formula  space group  theory  result
tetragonal CaCu2PbSe4  #82  PBE+D3  cell volume V 430.6 Å³; number of formula units Z 2; volume per atom 26.91 Å³
ZrTe4  P4/mcc  r²SCAN+rVV10  unit cell volume (10 atoms) 315.1 Å³
KNa2AgO2  I4/mmm  MACE-MPA-0 (machine-learned potential)  cell volume V 221.8 Å³; number of atoms in the cell 12; volume per atom 18.49 Å³
monoclinic SnGe5S6  #10  PET-OMat-S (machine-learned potential)  volume of the conventional unit cell (12 atoms) 251.4 Å³
tetragonal As3GaN4  #115  DFT (PBEsol)  volume of the unit cell (8 atoms) 109.0 Å³
triclinic C14H13NO2  #2  r²SCAN+rVV10  unit cell volume (Z = 2) 552.6 Å³; volume per atom 9.210 Å³
PuAsSe  P4/nmm  DFT (PBEsol)  cell volume V 126.4 Å³; number of formula units Z 2
La2Co4GaAl  P-3m1  r2SCAN meta-GGA  conventional cell volume 157.2 Å³; number of atoms in the cell 8
UCuP2  I4/mmm  PET-OMat-S (machine-learned potential)  conventional cell volume 263.2 Å³; number of formula units Z 4
triclinic Lu24YCu23O72  #2  r²SCAN+U  unit cell volume 1316 Å³; number of atoms in the cell 120
Mg2Au4Se3S5  P1  PBEsol0  cell volume V 276.4 Å³; number of atoms in the cell 14
trigonal Au3In  #164  DFT (PBEsol)  unit cell volume 73.87 Å³; number of atoms in the cell 4
tetragonal In5GaS8  #82  DFT (PBEsol)  volume of the unit cell 638.1 Å³; number of formula units Z 2; volume per atom 22.79 Å³
Mn4Rh4CoIr3Si4  P-43m  MACE-MPA-0 (machine-learned potential)  conventional cell volume (16 atoms) 210.9 Å³
tetragonal Sr4CuO5  #82  r2SCAN meta-GGA  conventional cell volume 314.6 Å³; number of formula units Z 2
Ru2IrO5  Pm  r2SCAN meta-GGA  conventional cell volume 866.4 Å³; number of atoms in the cell 80; volume per atom 10.83 Å³
tetragonal Ca2CdAl7  #99  r2SCAN meta-GGA  cell volume 212.6 Å³; number of atoms in the cell 10; volume per atom 21.26 Å³
orthorhombic TaNbSe5  #63  PET-OMat-S (machine-learned potential)  unit-cell volume 1136 Å³; number of atoms in the cell 28; volume per atom 40.58 Å³
tetragonal CdBe4Te5  #82  r²SCAN+rVV10  unit-cell volume (20 atoms) 489.0 Å³
SiGe  R3m  MACE-MPA-0 (machine-learned potential)  unit-cell volume (hexagonal axes) 522.4 Å³; number of atoms in the cell 24; volume per atom 21.77 Å³
tetragonal KMnCrTe2  #119  r2SCAN meta-GGA  unit-cell volume 289.1 Å³; number of atoms in the cell 10
triclinic Be4AlO4N  #1  r2SCAN meta-GGA  volume of the unit cell (Z = 1) 76.30 Å³
monoclinic Li2Pb3ZrSe6  #12  r²SCAN+rVV10  unit-cell volume (24 atoms) 597.1 Å³
tetragonal BiOBr  -  r²SCAN+D3(BJ)  unit cell volume 125.9 Å³; number of atoms in the cell 6; volume per atom 20.98 Å³
cubic Te  #221  vdW-DF2  volume of the unit cell 37.03 Å³; number of atoms in the cell 1
cubic SiGe7  #215  DFT (PBE)  cell volume (8 atoms) 187.5 Å³
Ru2Rh  R32  DFT (PBEsol)  unit cell volume (hexagonal axes) 240.6 Å³; number of atoms in the cell 18
orthorhombic HfNbGe2  #44  r2SCAN meta-GGA  cell volume V 154.5 Å³; number of formula units Z 2
triclinic Ca5V3O13  #2  r²SCAN+U  volume of the unit cell (42 atoms) 571.6 Å³
monoclinic InSe  #8  rev-vdW-DF2  cell volume V (8 atoms) 238.8 Å³
Cs2KAlAs2  Ibam  r²SCAN+rVV10  unit cell volume 806.9 Å³; number of formula units Z 4; volume per atom 33.62 Å³
hexagonal Pr3Lu3CrSbTe  #189  r2SCAN meta-GGA  volume of the conventional unit cell 523.1 Å³; number of atoms in the cell 18